First-principles data

1. TiBi₂O₅ (Cmc2₁), (310) surface, top layer O, then O: DFT-r2SCAN surface relaxation Δz of the outer O atoms (relative to the slab center, outward positive) -0.27 Å
2. B2 ruthenium monosilicide, (111) surface, top layer a half layer of Si, then Ru: DFT-r2SCAN surface relaxation Δz of the outer Si atoms (relative to the slab center, outward positive) -0.21 Å
3. ZnSrBaAs₂ (Cmc2₁), (010) surface, top layer Ba, then As: r2SCAN+rVV10 surface relaxation Δz of the outer Ba atoms (relative to the slab center, outward positive) -0.22 Å
4. tellurium-I, (10-10) surface, top layer Te, then Te and Te: r2SCAN+rVV10 surface relaxation Δz of the outer Te atoms (relative to the slab center, outward positive) -0.03 Å
5. C24H32CuN4O6 (P-1), (100) surface, ending in H (out of CH3) over H (out of CH2), CH (out of CH2), H, CO, CH2 (out of CH3) and H: r2SCAN+rVV10 surface relaxation Δz of the outer H atoms (relative to the slab center, outward positive) 0.00 Å
6. Ir₄SrB₄ (P4₂/n), (110) surface, top layer a half layer of Sr, then B: DFT-r2SCAN surface relaxation Δz of the outer Sr atoms (relative to the slab center, outward positive) 0.00 Å
7. Ag₃YTe₃ (R-3), (10-10) surface, top layer a half layer of Ag3YTe3, then Ag3YTe3: r2SCAN+rVV10 surface relaxation Δz of the outer Te atoms (relative to the slab center, outward positive) 0.09 Å, surface relaxation Δz of the outer Y atoms (relative to the slab center, outward positive) -0.72 Å
8. AlFeSi₂ (Cmcm), (100) surface, top layer AlFeSi2, then AlFeSi2: DFT-r2SCAN surface relaxation Δz of the outer Al atoms (relative to the slab center, outward positive) -0.07 Å, surface relaxation Δz of the outer Fe atoms (relative to the slab center, outward positive) -0.10 Å, surface relaxation Δz of the outer Si atoms (relative to the slab center, outward positive) -0.03 Å